ZnAsP [P3m1] was studied in TM, where its unit cell volume (3 atoms) equals 50.14 Å³.
WSnSi$_{2}$O$_{8}$ [I-4m2] was studied in GGA-PBE, where its unit cell volume (24 atoms) equals 265.0 Å³ and its volume per atom equals 11.04 Å³.
NbTaRuCo$_{5}$ [Pmm2] was studied in LDA, where its unit cell volume equals 93.92 Å³, its number of formula units Z equals 1 and its volume per atom equals 11.74 Å³.
InGa2Al3As6 [Pmm2] was studied in GGA-PBEsol, where its unit cell volume (Z = 1) equals 283.1 Å³.
Within r²SCAN, Yb3P6O6N8 [P-3] is found to have a unit cell volume of 263.8 Å³ and a number of formula units Z of 1.
Within HSE, SrAlTaO$_{5}$ [C2/c] is found to have a unit cell volume (Z = 4) of 425.6 Å³ and a volume per atom of 13.30 Å³.
β-TeO$_{3}$ was studied in SevenNet-0 (machine-learned potential), where its unit cell volume (hexagonal axes) equals 290.3 Å³ and its number of formula units Z equals 6.
CuAu-type InGaP$_{2}$ was studied in LDA, where its unit cell volume equals 88.49 Å³ and its number of atoms in the cell equals 4.
Within GGA-PBEsol, ZnGeP2 [C2] is found to have a unit cell volume (Z = 2) of 157.3 Å³.
Ta2W4C3N3 [P3m1] was studied in r2SCAN+D3(BJ)-ATM+SOC, where its unit cell volume (Z = 1) equals 126.1 Å³.
C$_{18}$H$_{28}$CoN$_{14}$O$_{2}$S$_{2}$ [P-1] was studied in r2SCAN+rVV10, where its unit cell volume equals 626.6 Å³, its number of atoms in the cell equals 65 and its volume per atom equals 9.640 Å³.
Within GGA-PBEsol, PaO2 [Fm-3m] is found to have a unit cell volume of 156.8 Å³ and a number of formula units Z of 4.
Within HSE, Mg$_{2}$NbN$_{3}$ [C2/c] is found to have a unit cell volume of 245.8 Å³, a number of atoms in the cell of 24 and a volume per atom of 10.24 Å³.
Within r²SCAN, 2H-CuAlO$_{2}$ is found to have a unit cell volume of 79.20 Å³ and a number of atoms in the cell of 8.
Within r2SCAN+rVV10, Pa$_{2}$Mo [I4/mcm] is found to have a unit cell volume (Z = 4) of 260.2 Å³.
Li$_{2}$PdO$_{3}$ [C2/m] was studied in SevenNet-0 (machine-learned potential), where its unit cell volume (24 atoms) equals 227.4 Å³.